Calculated properties

- chalcopyrite copper indium sulfide: r²SCAN unit cell volume (Z = 4) 338.9 Å³
- Sb$_4$Se$_8$Si in F$\bar{4}$3m, No. 216: MS-B86bl unit cell volume (52 atoms) 1559 Å³
- C$_4$Si$_3$Zr in R3m, No. 160: GFN1-xTB (tight binding) unit cell volume (hexagonal axes) 302.7 Å³, number of atoms in the cell 24
- Ag$_2$CaSiTe$_4$ in I$\bar{4}$2m, No. 121: MACE-MPA-0 (machine-learned potential) unit cell volume 540.1 Å³, number of formula units Z 2, volume per atom 33.75 Å³
- GaMnRhV in I$\bar{4}$m2, No. 119: r²SCAN unit cell volume 109.8 Å³, number of formula units Z 2
- MgNa$_2$S$_4$Ti in I$\bar{4}$2m, No. 121: PBEsol unit cell volume 325.3 Å³, number of formula units Z 2, volume per atom 20.33 Å³
- ordered Cs$_{0.5}$Rb$_{1.5}$S in P$\bar{4}$m2, No. 115: HSEsol unit cell volume (6 atoms) 234.2 Å³, volume per atom 39.03 Å³
- Pd$_5$TeY in P4/mmm, No. 123: r²SCAN unit cell volume 128.2 Å³, number of formula units Z 1